Simulation summary

AMSET without the carriers' screening of phonons (r2SCAN's bands fitted to HSE06's, with spin-orbit coupling) gives AgCdInS3 (Cm) a hole mobility at 600 K (AMSET) of 8 cm² V⁻¹ s⁻¹, a (S²σ)_max for hole doping (AMSET, T = 600 K) of 6.9 μW/(cm K²), an AMSET-predicted Seebeck coefficient α at nh = 10¹⁹ cm⁻³ and T = 600 K of 441 μV/K, a p-type zT_max at 600 K for an assumed κ_lat of 0.35, a hole drift mobility along the second-best axis at T = 600 K from AMSET of 4 cm² V⁻¹ s⁻¹ and a polar optical phonon scattering rate of holes in the pure crystal at 600 K of 206.9 per ps.